Calculated properties

Ba6AuZn2N (space group P21/c) was studied in r2SCAN meta-GGA, where its absolute value of the spin moment μ_S at the Zn site (SOC included) equals 0.18 μB. Na2TlMnCl6 (space group R3) was studied in r²SCAN+U+rVV10, where its absolute value of the spin moment μ_S at the Mn site (SOC included) equals 4.39 μB. Within r2SCAN meta-GGA, GdY2Mg3HgAl2 (space group Amm2, orthorhombic) is found to have an absolute value of the spin moment μ_S at the Gd site (SOC included) of 7.19 μB. Within r²SCAN+U, CaLaCrWO6 (space group Pc, monoclinic) is found to have an absolute value of the spin moment μ_S at the Cr site (SOC included) of 2.33 μB, an absolute value of the spin moment μ_S at the W site (SOC included) of 0.84 μB and a net spin magnetic moment including spin–orbit interaction of 1.04 μB per formula unit. Tl3AlCr2Se6 (space group C2/m, monoclinic) was studied in r2SCAN meta-GGA, where its absolute value of the spin moment μ_S at the Cr site (SOC included) equals 2.99 μB and its net spin magnetic moment including spin–orbit interaction equals 6.01 μB per formula unit. Co2PdPt4Cu (space group P4mm) was studied in r2SCAN meta-GGA, where its absolute value of the spin moment μ_S at the Co site (SOC included) equals 2.22 μB, its absolute value of the spin moment μ_S at the Pd site (SOC included) equals 0.15 μB and its net spin magnetic moment including spin–orbit interaction equals 5.50 μB per formula unit. Within r2SCAN meta-GGA, Ba2AgIrO6 (space group Fm-3m, cubic) is found to have an absolute value of the spin moment μ_S at the Ag site (SOC included) of 0.36 μB, an absolute value of the spin moment μ_S at the Ir site (SOC included) of 0.98 μB, an absolute value of the spin moment μ_S at the O site (SOC included) of 0.22 μB and a net spin magnetic moment including spin–orbit interaction of 3.27 μB per formula unit. Within r2SCAN meta-GGA, Mn3Ni12Sn (space group P4/mmm) is found to have an absolute value of the spin moment μ_S at the Mn site (SOC included) of 3.56 μB and a net spin magnetic moment including spin–orbit interaction of 17.68 μB per formula unit.